DFT results

Task: estimate the DFT-r2SCAN result for Mo4S7Te in R3m, #160.
Answer: lowest optical phonon at the zone centre (negative if imaginary) 45.07 cm⁻¹

Task: estimate the DFT-PBEsol result for In5GaAs3PSb2 in P1, #1 ((010) biaxial strain, ε = +2.4%).
Answer: lowest optical phonon at the zone centre (negative if imaginary) 40.06 cm⁻¹

Task: estimate the DFT-PBEsol result for YGaOSe2 in P4/nmm, #129 (keeping the YInOSe2 lattice).
Answer: lowest optical phonon at the zone centre (negative if imaginary) -118.8 cm⁻¹

Q: What does DFT-PBEsol give for Nb4WCN4 in P-6m2?
A: The lowest optical phonon at the zone centre (negative if imaginary) is 96.84 cm⁻¹, the resistivity from phonons at 300 K (in the basal plane) is 21.57 μΩ cm, the resistivity from phonons at 300 K (along c) is 370.2 μΩ cm, the electron-phonon coupling constant λ is 0.212 and the electrons' mean free path at 300 K is 8.567 nm.